DFT results

GeIrS in P21/c, no. 14 by r²SCAN => r2SCAN band gap before spin-orbit correction 1.00 eV
Cs3Ag3Bi2 in R-3m by r²SCAN => r2SCAN band gap before spin-orbit correction 1.36 eV
C26H32B2N2P2 in P-1 by r²SCAN => r2SCAN band gap before spin-orbit correction 4.06 eV
Sr2Sn(OH)8 in P21/c, no. 14 by r²SCAN => r2SCAN band gap before spin-orbit correction 4.64 eV
Ca2La4Ti5O18 in R-3m, no. 166 by r²SCAN => r2SCAN band gap before spin-orbit correction 2.80 eV
RbNa3Pa4S12 in Im-3, no. 204 by r²SCAN => r2SCAN band gap before spin-orbit correction 1.99 eV
Fr2NaTlCl6 in Fm-3m, no. 225 by r²SCAN => r2SCAN band gap before spin-orbit correction 2.34 eV
Al4As2O9 in Pbam by r²SCAN => r2SCAN band gap before spin-orbit correction 4.34 eV